{"compound": "AuCuV", "space_group": "P4/nmm, #129", "method": "r²SCAN", "magnetization M [μ_B/atom]": 0.00}
{"compound": "Ag3MnCl2F6", "space_group": "C2/m", "method": "r2SCAN+U", "magnetization M [μ_B/atom]": 0.00}
{"compound": "Zr2BN", "space_group": "Cmcm", "method": "r²SCAN", "magnetization M [μ_B/atom]": 0.00}
{"compound": "Co5FePd", "space_group": "R3m, #160", "system": "-2.4% uniaxial strain along [11-20]", "method": "r²SCAN", "magnetization M [μ_B/atom]": 1.73}